Simulation summary

formula	space group	theory	remark	result
As3Co2La	Pbcm	r2SCAN+rVV10	the magnetic order is undecided	magnetic moment 1.14 μB/formula unit
LuOBr	P4/nmm	vdW-DF3-opt2	-	total spin moment 0.00 μB/formula unit
AgCa2Co	P4/mmm	DFT (r2SCAN)	another spin order may be lower	net moment per formula unit 0.67 μB
Ba8S16SiTi3	Pm	DFT (r2SCAN)	-	total spin moment 0.00 μB per formula unit
Ba2CrO6Te	R-3m	DFT (r2SCAN)	-	magnetic moment 0.00 μB per formula unit
NiCo2Pd	P3m1	rMS-RPBEl	another spin order may be lower	total magnetic moment 4.45 μB/formula unit
MnO	P42/mnm	PBE+U	-	net magnetic moment 0.00 μB/formula unit
Fe3Ta2Zr	P4/mmm	DFT (LDA)	-	net magnetic moment per formula unit 1.84 μB
Sr8Zn2In	C2/m	DFT (r2SCAN)	-	net moment 0.83 μB per formula unit
AgGa2S2Sb	Cmc21	DFT (r2SCAN)	-	total spin moment per formula unit 0.00 μB
Hf2SSe5V	Cm	HSE06+D3(BJ)	another spin order may be lower	magnetic moment 1.48 μB/formula unit
double perovskite Ca2FeO6Re	-	hybrid DFT (HSE06)	doubtful	net magnetic moment 3.0 μB/formula unit
O3PbRuSe	Amm2	DFT (PBE)	another spin order may be lower	magnetic moment 1.28 μB per formula unit
Al2BNd2Ru2	I4/mmm	DFT (PBE)	4f moments left out	magnetic moment 0.00 μB/formula unit
BaSbO2Cl	Cmcm	DFT (r2SCAN)	-	magnetic moment 0.00 μB/formula unit
GeHfNi	Pnma	r2SCANh	-	total magnetic moment 0.00 μB per formula unit
LiNi6Si4	P-6m2	DFT (r2SCAN)	-	magnetic moment 0.00 μB/formula unit
Co6NiPt	P-6m2	DFT (r2SCAN)	-	magnetic moment 12.05 μB per formula unit
AlCoS7Y3	P63	DFT (r2SCAN)	-	magnetic moment 0.00 μB per formula unit
CuMn2CrO6	C2/m	r2SCAN+U	the magnetic order is undecided	net magnetic moment 9.0 μB per formula unit
Rb3CdF5	P4/mmm	DFT (r2SCAN)	-	net moment per formula unit 0.00 μB
MgPdSe2	P42/mmc	DFT (r2SCAN)	-	magnetic moment per formula unit 0.00 μB
calcite-type chromium borate	-	r2SCAN+U	the magnetic order is undecided	magnetic moment 3.0 μB per formula unit
Li2MnO7Ti2	P21/m	PBE+U	another spin order may be lower	net magnetic moment 3.0 μB/formula unit